DFT results

- monoclinic Sc3YIn2N6 in C2/m: CHGNet 0.3.0+D3(BJ) (machine-learned potential) unit cell volume (Z = 2) 292.9 Å³, volume per atom 12.20 Å³
- tetragonal NiAuMg2 in P4/mmm: MACE-MPA-0 (machine-learned potential) unit cell volume 64.72 Å³, number of atoms in the cell 4
- tetragonal CdSnO2 in P4mm: PBE+D3(BJ) unit cell volume (4 atoms) 68.10 Å³
- hexagonal InZrTe2 in P-6m2: r2SCAN unit cell volume 117.6 Å³, number of formula units Z 1
- orthorhombic Ga3Sn5 in Pmmm: PBEsol (remark: doubtful: it relaxed to a cell whose proportions differ from the given one's by over 8%) unit cell volume 186.2 Å³, number of formula units Z 1
- MoTi3NiSi7 in Pmm2: optPBE-vdW unit cell volume (Z = 1) 186.9 Å³, volume per atom 15.58 Å³
- tetragonal Ba2SnTiO6 in P4/mmm: PET-OMat-S (machine-learned potential) unit cell volume 139.1 Å³, number of atoms in the cell 10
- orthorhombic Pb2TiO3 in Cmcm: r²SCAN+U+rVV10 unit cell volume (Z = 4) 392.9 Å³
- rhombohedral Ga2Nb3S6 in R32: r²SCAN+rVV10 unit cell volume (hexagonal axes, Z = 3) 677.2 Å³
- CrB-type LaGa in Cmcm: r2SCAN unit cell volume 224.5 Å³, number of formula units Z 4
- tetragonal HoRhSi in I41md: r2SCAN unit cell volume 232.8 Å³, number of formula units Z 4
- In3PS3 in Cm: PET-OMAD-S (machine-learned potential) unit cell volume 369.9 Å³, number of atoms in the cell 14, volume per atom 26.42 Å³
- rhombohedral BaHfN2 in R3m: PW91 unit cell volume (hexagonal axes, 12 atoms) 240.8 Å³
- tetragonal SrCuAsF in P4/nmm: PET-MAD-S 1.6 (machine-learned potential) unit cell volume (8 atoms) 145.3 Å³
- Hf3TiO8 in P-4m2: r2SCAN unit cell volume 128.0 Å³, number of atoms in the cell 12
- triclinic CuAgCd2Ga2Se6 in P1: PBEsol unit cell volume (Z = 1) 294.9 Å³
- monoclinic C2Si3 in Cm: PBE unit cell volume 238.4 Å³, number of atoms in the cell 20
- CsCl-type RuTi: PBE unit cell volume (Z = 1) 29.29 Å³, volume per atom 14.65 Å³
- SrScAgTe3 in P21/m: WC unit cell volume (12 atoms) 343.4 Å³
- n = 2 Ruddlesden–Popper Sr3Ti2O7: HSE06 unit cell volume (24 atoms) 308.3 Å³
- hexagonal Ru7Ir3 in P-6m2: PBEsol unit cell volume (Z = 1) 135.7 Å³
- Ba5Ta2O9(O2) in C2/c: r2SCAN unit cell volume 1170 Å³, number of atoms in the cell 72
- triclinic Tb6RhBr10 in P-1: r²SCAN+rVV10 unit cell volume (Z = 1) 524.1 Å³
- RbGaSe3 in P21/c: r²SCAN+rVV10 unit cell volume 606.4 Å³, number of formula units Z 4